1. Cl2O2ScV in Pmm2: r²SCAN+U+rVV10 in-plane electron mass 2.3 m_e, electron DOS effective mass 5.1 m_e, conduction band effective density of states Nc at room temperature 2.9e+20 per cm³, ΔE to next CB (same spin) 0.92 eV, hole effective mass mp* 5.7 m_e, in-plane effective mass of holes 3.9 m_e
2. Bi2O12PdSe4 in P21/c: r2SCAN meta-GGA occupation n_6s per Bi atom 1.9, occupied Bi 6s band center relative to the valence band maximum -8.52 eV, occupation n_6p per Bi atom 1.2, occupied Bi 6p band center relative to the valence band maximum -4.47 eV, occupation n_4d per Pd atom 8.6, occupied Pd 4d band center relative to the valence band maximum -1.33 eV
3. AuMgMnPd in F-43m: r²SCAN+SOC magnetocrystalline anisotropy constant 3.48 MJ/m³, MCA energy 1.4 meV per magnetic atom
4. InPr12Pt7 in I4/mcm: r2SCAN meta-GGA occupation n_5d per Pr atom 2.2, occupied Pr 5d band centre relative to EF -2.07 eV, occupation n_5d per Pt atom 8.9, occupied Pt 5d band centre relative to EF -3.44 eV, occupation n_5s per In atom 1.3, occupied In 5s band centre relative to EF -5.46 eV
5. CuRb2S4Ta in Fddd: r²SCAN and r²SCAN+rVV10 ε_inf 4.02, ionic permittivity 2.44, refractive index 2.00, optical birefringence 0.355, reflectance in the transparent region below the gap 0.112, electronic polarizability volume 26.3 Å³ per formula unit
6. CoCr2Ti3(PO4)6 in P1: r²SCAN+U Vzz(Co) 9.59 ×10²¹ V/m², quadrupole asymmetry parameter for cobalt 0.28, absolute value of eQV_zz/h at the cobalt nucleus 97.4 MHz, highest Co NQR frequency 20.7 MHz
7. Ga24La6Sb29 in P-3m1: r2SCAN meta-GGA formation enthalpy -0.46 eV per atom
8. O7Pu2Rb2 in P21/c: r²SCAN+U calculated band gap 1.28 eV
9. Ca5Y in P4/mmm: r2SCAN meta-GGA DOS at the Fermi level 1.09 per eV per atom
10. HfTaFe4 in P-3m1, (20-21) surface: r²SCAN+rVV10 surface formation energy 3.04 J/m²
11. α-INTi in Pmmn, O(N), in equilibrium with the host's decomposition products: r²SCAN+rVV10 with HSE06 band edges (remark: further charges may be stable) E_form at the VBM (q = +1) -0.47 eV
12. BaZnGe in P63/mmc: r2SCAN meta-GGA modulus of rigidity (G) 32.4 GPa, elastic modulus 78.5 GPa, Poisson coefficient 0.21, D_calc 5.53 g/cc, modulus of hydrostatic compression 45.0 GPa, universal anisotropy index A^U 0.14